When CsAg2CrCl8 in P-1 is calculated with r2SCAN+U+rVV10 shifted to the HSE06 gap, the calculated blueshift of the absorption onset from the bandgap is 0.02 eV, the direct absorption edge (α = 10 μm⁻¹) is 1.45 eV and the ideal PCE at 0.5 μm absorber thickness (direct transitions only) is 31.9 %.

We ran r2SCAN+rVV10 shifted to the HSE06 gap on C16H12CdO5 in P2/c and found that its calculated blueshift of the absorption onset from the bandgap is 0.15 eV, its direct absorption edge (α = 10 μm⁻¹) is 2.70 eV, its direct optical absorption coefficient α at λ = 589 nm is 0.00 per μm and its ideal PCE at 0.5 μm absorber thickness (direct transitions only) is 8.5 %.

When K2VBr4F2 in I4/mmm is calculated with r2SCAN+U+rVV10 shifted to the HSE06 gap, the calculated blueshift of the absorption onset from the bandgap is 0.53 eV, the direct absorption edge (α = 10 μm⁻¹) is 4.19 eV, the direct optical absorption coefficient α at λ = 589 nm is 0.00 per μm and the ideal PCE at 0.5 μm absorber thickness (direct transitions only) is 3.8 %.

We ran r2SCAN shifted to the HSE06 gap on CaPaAsO2 in I4mm and found that its calculated blueshift of the absorption onset from the bandgap is 0.14 eV, its direct optical absorption coefficient α at λ = 589 nm is 40 per μm and its ideal PCE at 0.5 μm absorber thickness (direct transitions only) is 21.9 %.